formula & theory & remark & static dielectric constant \\
\hline
melt-quenched amorphous Hf$_{20.1}$Y$_{15.8}$O$_{64}$ & r2SCAN & a learned potential made the glass & 19.646 \\